DFT results

NaTl4O2I in C2/c | r²SCAN+rVV10 | ΔHf: -0.82 eV atom⁻¹
intermetallic La3Pt2Sn3 in P-6, hexagonal | DFT-r2SCAN | computed VBM–CBM gap: 0.00 eV
lithium samarium oxide (LiSmO2) in Pnma, orthorhombic | DFT-PBE | ΔHf: -2.82 eV atom⁻¹
Mg6Al6Ge4S19 in Pm | r²SCAN+rVV10 | ΔHf: -1.16 eV atom⁻¹
intermetallic Hf2IrCu in Fm-3m, cubic | DFT-r2SCAN | theoretical density: 14.84 g cm⁻³ | cohesive energy: 6.54 eV atom⁻¹ | N(EF): 0.65 per eV per atom
3C-SiC in F-43m, cubic, +1% (110) biaxial strain | MEAM (force field) | strain-induced change in total energy: 2.890 meV per atom | direction-averaged in-plane stress σip (positive for tension): 4.439 GPa
copper hafnium nitride (CuHf2N2) in I4/mmm, tetragonal, spin-restricted | DFT-r2SCAN | theoretical density: 12.40 g cm⁻³ | cohesive energy: 6.61 eV atom⁻¹ | N(EF): 0.228 per eV per atom
trirutile Al2TeO6 | r²SCAN+rVV10 | ΔHf: -2.45 eV atom⁻¹
sodium lithium silver telluride (NaLiAg2Te2) in Pmc21, orthorhombic | r²SCAN+rVV10 | net spin moment: 0.00 Bohr magnetons per atom
LaBiO2Br2 in P21/m | DFT-HSE06 | computed VBM–CBM gap: 4.58 eV
La4AsO4I in Cmmm, orthorhombic | r²SCAN+rVV10 | computed VBM–CBM gap: 1.93 eV
Mn2NiAuSb2 in P-4m2, double counting: fixed, kelvin: 600 | PBEsol+DMFT at 600 K with a fixed double counting | proportion of states on the magnetic ions at the poorer edge of the DMFT band gap, defined as 0 if the gap is absent or set by a broad band: 0.0 %
NaNCO in R3m, rhombohedral, under 5 GPa pressure | DFT (LDA) | direction-averaged hole mass mh (harmonic mean): 1.855 m₀
SnGeSe2 in P4/mmm | DFT-PBE | ΔHf: -0.31 eV atom⁻¹
barium beryllium phosphide (Ba2BeP2) in Pmmn, orthorhombic | r²SCAN+rVV10 | cell volume per atom: 26.9 Å3/atom
Ga4GeSiS2 in I-4 | DFT-r2SCAN | theoretical density: 4.23 g cm⁻³ | energy above the lowest-energy combination of other phases: 31 meV per atom | cohesive energy: 3.58 eV atom⁻¹
Nd3Gd(BO3)4 in Pm, monoclinic | PBEsol, at 300 K with vibrations | PBEsol volume at 300 K including vibrational effects: 11.57 Å3/atom
barium lutetium sulfide (BaLu2S4) in P2/m, monoclinic | DFT-HSE06 | computed direct gap Eg^dir: 2.33 eV
Cu2STe in P4mm, tetragonal, free-standing 2D crystal, 3-layer | DFT (LDA) | energy of cleavage: 0.72 J/m2
intermetallic Ti2RuAl in Fm-3m, cubic | PET-OMat-S (machine-learned potential) | lowest zone-center optical phonon frequency (negative if imaginary): 114.8 cm-1
CaBiS2I in C2/m, monoclinic | DFT-HSE06 | computed direct gap Eg^dir: 2.52 eV
KCd in P63/mmc | DFT-r2SCAN | theoretical density: 3.50 g cm⁻³ | N(EF): 0.46 per eV per atom
intermetallic Mn2Ir in I4/mmm, tetragonal | DFT-r2SCAN | cell volume per atom: 14.1 Å3/atom
potassium magnesium nickel fluoride (KMgNiF7) in P-1, triclinic | DFT-r2SCAN | cell volume per atom: 12.5 Å3/atom
RhPdCd2 in Fm-3m | DFT-r2SCAN | K0: 142 GPa
cesium copper selenide (CsCu3Se3) in Pm-3n, cubic | DFT-r2SCAN | cell volume per atom: 22.7 Å3/atom
NaNH2 in C2/c | the Bethe-Salpeter equation (on r²SCAN's bands) | lowest singlet exciton binding energy from the Bethe–Salpeter equation: 0.734 eV | energy offset ΔE of the lowest optically bright exciton from the lowest singlet state: 0.000 meV | total oscillator strength of the first bright excitonic transition: 2.01 per nm³ | f_osc (first bright exciton, optimal polarization): 6.0 per nm³ | ΔEST: 186.1 meV
hexagonal close-packed Tc | DFT-PBEsol | θD from elastic constants: 505.1 K [lab value: Debye temperature = 422 K (298 K)]
silver manganese oxide (AgMnO2) in C2/m, monoclinic | r²SCAN+U | theoretical density: 6.55 g cm⁻³ | energy above the lowest-energy combination of other phases: 69 meV per atom | N(EF): 0.44 per eV per atom
FeTi2VO7 in Cc | r²SCAN+U | ΔHf: -2.59 eV atom⁻¹
ZrW2 in Fd-3m | DFT-PBEsol (remark: without LO-TO splitting) | highest optical phonon frequency at Γ: 267 cm-1
lutetium silver oxide (LuAgO2) in P63/mmc, hexagonal | DFT-r2SCAN | cell volume per atom: 15.6 Å3/atom